1. SrGa2S4 (I422): hybrid DFT (HSE06) highest zone-centre vibration of the computed cell 403.6 cm⁻¹
2. WMoSi4 (P4/mmm): PET-OMat-S (machine-learned potential) highest zone-centre vibration of the computed cell 430.8 cm⁻¹
3. BaMnSn (P4/nmm): DFT (r2SCAN) highest zone-centre vibration of the computed cell 176.0 cm⁻¹, largest spin moment on one atom 4.414 μB
4. Cs2SrMnI2Br4 (I4/mmm): MACE-MPA-0 (machine-learned potential) highest zone-centre vibration of the computed cell 159.2 cm⁻¹
5. Al2GaAsP2 (I-4m2): GFN1-xTB (tight binding) highest zone-centre vibration of the computed cell 400.1 cm⁻¹
6. Zr3TiN4O2 (Cm): hybrid DFT (HSE06) highest zone-centre vibration of the computed cell 712.2 cm⁻¹
7. Ba2SrV3O9 (P-3m1): MACE-MPA-0 (machine-learned potential) highest zone-centre vibration of the computed cell 520.0 cm⁻¹
8. BaCaZnBiAs (Cmc21): DFT (r2SCAN) highest zone-centre vibration of the computed cell 212.9 cm⁻¹